Computed values

Compound	Space group	Case	experiment	Method	Remark	Result
Co4Fe3	I4/mmm	-	-	DFT (PBEsol)	-	current-weighted electron mean free path at 300 K 63 nm; transport spin polarization P (majority minus minority) 96 %
clinopyroxene MgGeO3	C2/c	-	-	DFT (r2SCAN)	-	position of the strongest Raman peak 851 cm^-1; percentage contribution of the strongest mode to the total integrated Raman intensity 36; scattering efficiency of the strongest Raman line 100 ×10⁻⁹ per cm per sr; Raman efficiency (total) 290 ×10⁻⁹ per cm per sr; directionally averaged high-frequency permittivity 3.17
perovskite O3ScY	-	point defect Fe_Sc, 12.5% Fe doping	O3ScY (amorphous): band gap = 6.0 eV (film)	DFT (PBEsol)	doubtful: two programs disagree under PBEsol	calculated maximum gap around the Fermi energy 1.081 eV; calculated E_LUMO − E_HOMO 0.739 eV
6H-CdI2	P3m1	-	-	DFT (r2SCAN)	-	Kurtz–Perry effective second-harmonic generation coefficient dKP 1.59 pm/V; d_max for E(2ω) ∥ E(ω) 1.90 pm/V; Miller's delta 0.028 pm/V
CaRh2Zn2B	P4/mmm	-	-	DFT (r2SCAN)	-	average Bader volume per Ca atom 13.8 Å³; average Bader volume per Rh atom 18.6 Å³; average Bader volume per Zn atom 17.2 Å³; average Bader volume per B atom 9.2 Å³
MnNb4S8(10-10)	P63/mmc	top layer half a layer of Nb, then 2 S	-	DFT (r2SCAN)	-	sphere-integrated magnetic moment of the topmost manganese atoms 3.93 μ_B
Sc4GaN3	P63/mmc	-	-	DFT (r2SCAN)	-	shear modulus 113 GPa; elastic modulus 271 GPa; negative ratio of transverse to axial strain 0.20; mass density 4.47 g/cm^3; bulk modulus 151 GPa; AU 0.03
Ba3Ga2Ge4O14	P321	T = 300 K	-	DFT (r2SCAN)	-	lattice thermal conductivity 4.1 W/m-K; isotopically pure κph 4.1 W/m-K; κ_lat (grain size 100 nm) 2.6 W/m-K; thermal diffusivity due to phonons 1.8 mm²/s; isochoric volumetric heat capacity 2.24 MJ/(m³ K); heat-capacity-weighted phonon–phonon linewidth in per cent of frequency 1.9
S4Se2TeZn7	Cm	-	-	Stillinger-Weber (force field)	-	G_VRH 34.95 GPa; VRH Young's modulus 92.33 GPa; largest normal-mode wavenumber at the simulation cell's Brillouin-zone center 445.5 cm^-1; mixing energy relative to Zn7Se6Te and Zn7S6Te in the Imm2 structure 5.260 meV per atom; ν_VRH 0.321; polycrystalline longitudinal sound velocity 5.323 km/s
CaCl3Cs2I	Immm	-	-	DFT (PBEsol)	doubtful	hole eff. mass (directional harmonic avg.) 1.705 m0
CuO2SSi	Pmc21	pressure: 4 GPa	-	rVV10	-	lowest ω_opt(Γ) (< 0 if imaginary) 71.77 cm^-1
Ag3Ca5(110)	I4/mcm	top layer 2 Ca, then Ca2Ag2 and, on the other side, top layer Ag, then Ca4Ag2	-	DFT (r2SCAN)	-	average surface formation energy 0.72 J/m^2; average isotropic surface stress (positive = tensile) 0.2 N/m
MgZnO2	P3m1	-	-	DFT (r2SCAN)	-	shear modulus 46.4 GPa; elastic modulus 125 GPa; negative ratio of transverse to axial strain 0.35; mass density 4.28 g/cm^3; bulk modulus 136 GPa; AU 0.02
Ag2Au3	C2/m	pressure: 8 GPa	-	EAM (force field)	without LO-TO splitting	highest phonon wavenumber at q = 0 (without LO–TO splitting) 173 cm^-1
VW2Al8	C2/m	-	-	DFT (r2SCAN)	-	bulk modulus 141 GPa
HfNbSn(001)	I4/mmm	22.7 Å thick	-	DFT (r2SCAN)	-	N(E) within ~0.2 eV of EF 0.431 states/eV per atom
Ag2AuBaMg	Imm2	-	-	DFT (r2SCAN)	-	ωp 4.53 eV; root-mean-square Fermi velocity 6.28 ×10⁵ m/s; ρλ 16.9 ×10⁻¹⁶ Ω m²; lowest plasma frequency ωp 4.32 eV; largest intraband plasma frequency 4.79 eV; resistivity–mean free path product along the best axis 15.9 ×10⁻¹⁶ Ω m²
Zr4Si5Ge3	Cm	-	-	revTPSS	-	N(E) within ~0.4 eV of EF 0.305 states/eV per atom
Mo(110) on YOF(0001)	-	-	-	r2SCAN+rVV10	-	interlayer distance at the interface 2.37 Å
ScPtSi	Pnma	(210) surface	-	DFT (r2SCAN)	-	work function Φ 4.00 eV
Ba4Ga3Ir2	C2/m	-	-	DFT (r2SCAN)	-	logarithmic volume derivative of the magnetic moment -1.09; bulk modulus 35.6 GPa
IrRh8Ru2V	I4/mmm	-	-	DFT (r2SCAN)	-	mass density 12.87 g/cm^3; formation energy ΔEcp relative to the most competing phases 2 meV per atom; cohesive energy per atom 5.82 eV per atom; DOS(EF) 0.84 per eV per atom
CuFePd2(110)	P4/mmm	5.8 Å thick	-	DFT (PBEsol)	-	work function Φ 4.85 eV
InY3	P63/mmc	-	-	DFT (r2SCAN)	-	magnetic moment 0.45 μB per atom
Cu4Ge3SbSr2	P-4m2	-	-	DFT (r2SCAN)	-	wavelength at the reflectance minimum 470 nm; reflectance at the local minimum of the reflection spectrum 30 %
C7H7N13O7	P-1	-	-	r2SCAN+rVV10 shifted to the HSE06 gap	-	direct absorption onset at α = 1 μm⁻¹ 3.34 eV; calculated E_onset − Eg 0.02 eV; direct absorption onset at α = 10 μm⁻¹ 3.41 eV; direct absorption coefficient at 589 nm 0.00 per μm; ideal solar cell efficiency for a 0.5 μm thick absorber with direct absorption only 2.0 %
BaNNbO2	P4mm	-	-	DFT (r2SCAN)	-	energy spacing of the two uppermost valence bands 0.00 eV
GaMoO6Sb	P42nm	-	-	r2SCAN and HSE06	signs depend on the cell's orientation	e15 component of the piezoelectric stress tensor 0.03 C m⁻²; e31 component of the piezoelectric stress tensor 0.01 C m⁻²; e33 component of the piezoelectric stress tensor 0.02 C m⁻²
Bi2Se2S	R3m	-	-	r2SCAN+rVV10	without LO-TO splitting	highest phonon wavenumber at q = 0 (without LO–TO splitting) 242 cm^-1
Cu2PdPt3	P-3m1	-	-	DFT (r2SCAN)	-	Im ε_inter at ħω = 0.5 eV 109; Im ε_inter at ħω = 0.75 eV 67; Im ε_inter at ħω = 1 eV 38; Im ε_inter at ħω = 1.25 eV 29; Im ε_inter at ħω = 1.5 eV 24; Im ε_inter at ħω = 2 eV 18
CoFe2Sn	F-43m	-	-	hybrid DFT (HSE06)	-	calculated bandgap 0.00 eV
a-Si0.4N0.4O0.2	-	point defect C_O, avg. over sites	-	hybrid DFT (HSE06)	this method failed its lab check in oxides; a learned potential made the glass	(−/2−) level relative to the valence band maximum 3.08 eV; (−/2−) level's depth below the conduction band minimum 1.61 eV; (2+/0) level relative to the valence band maximum 0.87 eV; (2+/0) level's depth below the conduction band minimum 3.81 eV; (+/−) level relative to the valence band maximum 1.75 eV; (+/−) level's depth below the conduction band minimum 2.93 eV